Computed values

Within Boltzmann transport at a constant relaxation time (r2SCAN's bands fitted to HSE06's, with spin-orbit coupling), pyrite-type platinum diarsenide (temperature: 600, bands: hse06, doping: 21) is found to have a thermopower at 600 K for electron doping of 10²¹ cm⁻³ within the constant scattering time approximation of -79 μV/K, a conductivity mass for n-type doping of 10²¹ cm⁻³ at 600 K of 0.46 m0, a complexity factor N_v*K* for n-type doping of 10²¹ carriers/cm³ at 600 K of 5.2, a peak thermoelectric power factor (PF) for electrons at 600 K with a constant relaxation time of 10 fs of 27.6 μW/(cm K²), a peak thermoelectric power factor (PF) for electrons along the most favorable axis at 600 K with a constant relaxation time of 10 fs of 27.6 μW/(cm K²) and a best-to-worst-axis S²σ ratio at 600 K, at the electron concentration that maximises the best-axis S²σ of 1.0.